Computed values

LaScMg₆ (space group P4/mmm, No. 123)
functional: r²SCAN
formation energy from the elements: -0.02 eV per atom

BaHfAg₄ (space group Pmma, No. 51)
functional: r²SCAN
formation energy from the elements: -0.15 eV per atom

In₂Ga₄SeS₅ (space group Cc, No. 9)
functional: r2SCAN+rVV10
formation energy from the elements: -0.72 eV per atom

Sr₃Ga₂P₄ (space group C2/c, No. 15)
functional: SCAN+rVV10
remark: doubtful: it includes the strain energy of another functional's geometry
formation energy from the elements: -1.02 eV per atom

LiCaCrF6 (space group P312)
functional: r2SCAN+U
formation energy from the elements: -3.51 eV per atom

Pd2Cu2Ag2Au (space group C2/m)
functional: r²SCAN
formation energy from the elements: -0.04 eV per atom

Na₂Sr₂(SO₄)₃ (space group I2₁3, No. 199)
functional: HSE
formation energy from the elements: -2.12 eV per atom

C₁₃H₁₀N₄O₅ (space group C2, No. 5)
functional: rVV10
formation energy from the elements: -0.21 eV per atom

LaN₂ (space group P1̄, No. 2)
functional: HSE
formation energy from the elements: -0.81 eV per atom

Sr₂ZrNbO₆ (space group P2₁/c, No. 14)
functional: r²SCAN
formation energy from the elements: -3.31 eV per atom

LaRhGa₂Si (space group Imm2, No. 44)
functional: r²SCAN
formation energy from the elements: -0.76 eV per atom

TiMoRu₃Ni₃ (space group P4mm, No. 99)
functional: r²SCAN
formation energy from the elements: -0.18 eV per atom

Ho₅Co₂Bi (space group I4/mcm, No. 140)
functional: r²SCAN
formation energy from the elements: -0.35 eV per atom

Ra₂LuRuO₆ (space group Fm3̄m, No. 225)
functional: r²SCAN
formation energy from the elements: -2.68 eV per atom

zinc-blende cadmium(II) telluride (space group F4̄3m, No. 216)
functional: AM05
formation energy from the elements: -0.42 eV per atom
experimental value: formation enthalpy -102.6 kJ/mol (298 K)

WRh7 (space group Fm-3m)
functional: rev-vdW-DF2
formation energy from the elements: -0.11 eV per atom